Simulation summary

* monoclinic CaNiP4O12 (C2/c): r2SCAN+U largest spin moment within a sphere 1.75 μB, mean spin splitting in the top 1 eV of filled states 0.022 eV, mean spin splitting in the bottom 1 eV of empty states 0.004 eV, best other order less best altermagnet 0.0 meV per magnetic atom
* infinite-layer barium cuprate: r2SCAN+U largest spin moment within a sphere 0.52 μB
* orthorhombic NaIn2VCl6 (Pnnm): r2SCAN+U+rVV10 largest spin moment within a sphere 1.74 μB, best other order less best altermagnet -0.9 meV per magnetic atom
* tetragonal VNiPt2 (I4/mmm): r2SCAN meta-GGA largest spin moment within a sphere 1.04 μB
* Nb2MnCo3 (R-3m): r2SCAN meta-GGA largest spin moment within a sphere 2.71 μB
* tetragonal NiRhPdSn (I-4m2): r2SCAN meta-GGA largest spin moment within a sphere 0.79 μB
* CuMg2IrO6 (P21/c): r2SCAN+U largest spin moment within a sphere 1.03 μB, mean spin splitting in the top 1 eV of filled states 0.074 eV, mean spin splitting in the bottom 1 eV of empty states 0.043 eV, best other order less best altermagnet 7.1 meV per magnetic atom
* orthorhombic Mg3Mn4O7 (Immm): r2SCAN+U largest spin moment within a sphere 4.21 μB
* cubic LiAlCr4S8 (F-43m): r2SCAN meta-GGA largest spin moment within a sphere 2.74 μB, best other order less best altermagnet -34 meV per magnetic atom
* hexagonal Y2FeIn3 (P63/mmc): r2SCAN meta-GGA largest spin moment within a sphere 3.05 μB, best other order less best altermagnet -42 meV per magnetic atom
* tetragonal Fe3RhIr12 (P4/mmm): r2SCAN meta-GGA largest spin moment within a sphere 3.24 μB
* orthorhombic CeGd2TaO7 (Cmcm): r2SCAN+U largest spin moment within a sphere 6.83 μB, mean spin splitting in the top 1 eV of filled states 0.000 eV, mean spin splitting in the bottom 1 eV of empty states 0.005 eV, best other order less best altermagnet 0.1 meV per magnetic atom
* orthorhombic TaCoRuIr (Pmmm): r2SCAN meta-GGA largest spin moment within a sphere 1.34 μB
* La4Mg3Co2 (P2/m): r2SCAN meta-GGA largest spin moment within a sphere 1.31 μB
* hexagonal ZrFeSn (P-62m): r2SCAN meta-GGA largest spin moment within a sphere 2.31 μB
* monoclinic MgCrP2O7 (C2): r2SCAN+U largest spin moment within a sphere 3.21 μB